Computed values

Crystal  Symmetry  Case  Method  Remark  Result
lanthanum palladium phosphide (La2Pd6P)  No. 166  (0001) face, 22.6 Å film  DFT-r2SCAN  -  work function 4.1 eV
zinc aluminum antimonide (ZnAlSb2)  No. 122  -  r2SCAN+rVV10  -  plasma frequency 4.17 eV; rms Fermi velocity 5.74 ×10⁵ m/s; resistivity times mean free path 18.0 ×10⁻¹⁶ Ω m²; lowest plasma frequency 4.07 eV; highest plasma frequency 4.37 eV; resistivity times mean free path along best axis 16.8 ×10⁻¹⁶ Ω m²
rubidium cerium bismuth sulfide (Rb4Ce3BiS8)  No. 166  -  r2SCAN+rVV10  -  magnetisation 0.025 T
monoclinic SrBi2O4(100)/tetragonal GeO2(100) interface  -  -  r2SCAN+rVV10 with HSE06 band edges  -  valence offset (film less substrate) 3.35 eV; conduction offset (film less substrate) 3.14 eV
barium protactinium zirconium oxide (Ba2PaZrO6)  No. 123  -  DFT-r2SCAN  -  net moment 0.1 μB/atom
intermetallic Co6Ni5Pt  No. 71  -  DFT-r2SCAN  -  shear modulus 84.3 GPa; Young's modulus 225 GPa; Poisson ratio 0.33; density 10.5 g/cm³; hydrostatic bulk modulus 223 GPa; universal anisotropy index 5.4
NiMn4O8  C2/m  -  r2SCAN+U and HSE06  -  strongest infrared line 425 cm-1; strongest infrared line's intensity 3311 km/mol; total infrared intensity 10492 km/mol; highest polar longitudinal frequency 723 cm-1
lanthanum bismuth oxide (La3Bi5O12)  No. 217  (100) face, top layer a half-occupied layer of La2Bi4, then Bi, from the bulk band edges  DFT-r2SCAN  -  surface ionization energy 4.8 eV
Au(001) on Al2SiO5(101) (andalusite structure)  -  -  r2SCAN+rVV10  this method failed a lab check: a work of adhesion's change between two substrates  work of separation 0.820 J/m²; work of adhesion (at most twice the metal's surface energy) 0.820 J/m²; contact angle 114 degrees
InAl5P2As4  Pm  Cd substituting for In, 1 in 4  DFT-PBEsol  doubtful: the moment doesn't fit the electron count, so bands are partly filled on this k-mesh  theoretical widest gap near the Fermi level 0.710 eV; theoretical gap between filled and empty levels 0.000 eV
intermetallic Rh7IrPt4  No. 164  -  DFT-r2SCAN  -  theoretical band gap 0.0 eV
calcium iridium platinum boride (Ca2Ir4PtB4)  No. 69  -  DFT-r2SCAN  -  mean Bader charge (Ca) 1.44 e; mean Bader charge (Ir) -0.61 e; mean Bader charge (Pt) -0.81 e; mean Bader charge (B) 0.09 e
manganese iron boride (MnFeB2)  No. 38  -  DFT-r2SCAN  -  log moment slope with log volume 1.15; hydrostatic bulk modulus 238 GPa
IrPTe  No. 61  at 600 K  DFT-r2SCAN  -  median free path (heat carriers) 56 nm; median speed (heat carriers) 2.5 km/s; median lifetime (heat carriers) 28 ps
Rh5Pd  P4/mmm  -  DFT-r2SCAN  metallic, and in good metals electrons carry most of the heat  electronic thermal conductivity by Wiedemann Franz at 300 K 86 W/(m K); bulk over shear modulus 1.97; longitudinal sound speed 5.97 km/s; transverse sound speed 3.28 km/s; mean sound speed 3.66 km/s; Debye temperature 453 K; minimum lattice thermal conductivity 1.2 W/(m K)
Cr2CuCaBa2F14  No. 15  at 300 K  r2SCAN+U  -  frequency below which heat is carried (50%) 42 cm-1; frequency below which heat is carried (90%) 183 cm-1